Calculated properties

PBEsol with the coupling to phonons run on CaAu5 in #216 finished: Sommerfeld coefficient = 5.20 mJ/(mol K²)